Compound & Symmetry & Theory & Remark & Result \\
\hline
Sr2Pd2Ga & C2/c & MACE-MPA-0 (machine-learned potential) & - & unit-cell volume 495.6 Å³; number of formula units Z 4; volume per atom 24.78 Å³ \\
PtS & P42/m, No. 84 & DFT-HSE06 & - & cell volume V (16 atoms) 273.0 Å³ \\
Pd4Pt3 & R3, No. 146 & DFT-r2SCAN & - & unit cell volume (hexagonal axes) 315.9 Å³; number of atoms in the cell 21 \\
HgSn2SeTe2 & Imm2, No. 44 & r2SCAN+SOC & - & unit cell volume 353.0 Å³; number of formula units Z 2; volume per atom 29.42 Å³ \\
tetragonal BaTiO3 & P4mm & vdW-DF-cx & - & cell volume V (Z = 1) 63.42 Å³ \\
Cr5Hf3 & Cmmm, No. 65 & DFT-PBEsol & doubtful & conventional cell volume (Z = 2) 240.5 Å³ \\
VCa6S7O & I4mm, No. 107 & DFT-PBEsol & - & volume of the conventional unit cell 671.2 Å³; number of formula units Z 2 \\
In3B2As5 & Imm2, No. 44 & DFT-r2SCAN & - & cell volume V (Z = 2) 433.3 Å³ \\
Ga15GdAs16 & I-43m, No. 217 & DFT-r2SCAN & - & conventional cell volume 1501 Å³; number of atoms in the cell 64 \\
InFeMn6O2 & Fm-3m, No. 225 & DFT-PBEsol & - & volume of the unit cell (40 atoms) 480.4 Å³ \\
MoTaB4 & P-6m2, No. 187 & PET-OMat-S (machine-learned potential) & - & conventional cell volume (12 atoms) 114.2 Å³ \\
Th2SbPTe2 & P-4m2, No. 115 & DFT-PBEsol & - & conventional cell volume (6 atoms) 162.8 Å³ \\